Calculated properties

LiFeInF6 (space group P42nm) by r²SCAN+U -> ΔE_hull 10 meV per atom, density 4.42 g/cm³